DFT-HSE06 run on BrCl₂Cu₂HgI (space group P1), -0.8% biaxial strain in the (001) plane finished: first-shell Cl bond distance (max.) = 2.350 Å, strain component in the direction normal to (001) = 1.050 %
SevenNet-l3i5 (machine-learned potential) run on La₂LuSn₂ (space group Immm) finished: bulk modulus B = 51 GPa
DFT-r2SCAN run on FeRuSi2 (space group P21) finished: G = 109 GPa, Young's modulus of elasticity = 278 GPa
r2SCAN+rVV10 run on Sc₂Te₄Ti (space group C2/m) finished: m* of holes at 14° from the a-axis = 0.88 m_0, m_h* along b = 0.90 m_0, hole effective mass at 14° from the normal to the ab plane = 1.4 m_0
r2SCAN+rVV10 run on Ba₃FSi (space group C2/m) finished: n(Ba 5p) per atom summed over filled states = 6.0, normalized first moment of the occupied Ba 5p projected density of states about E_F = -14.39 eV, n(Si 3p) per atom summed over filled states = 3.8, normalized first moment of the occupied Si 3p projected density of states about E_F = -1.48 eV, n(F 2p) per atom summed over filled states = 5.7, normalized first moment of the occupied F 2p projected density of states about E_F = -7.19 eV
r2SCAN+rVV10 run on AlNa₄Sc₃Te₈ (space group R3̄m) finished: NN Al–Te separation = 2.85 Å, NN Sc–Te separation = 2.93 Å, NN Na–Te separation = 3.17 Å
PET-OMat-S (machine-learned potential) run on CaLaPd2Sb2 (space group P-3m1) finished: bulk modulus B = 63 GPa
r2SCAN with HSE06 band edges run on Ru3Ti on amorphous ZrO2 (remark: a learned potential made the glass; doubtful) finished: p-type SBH = 3.63 eV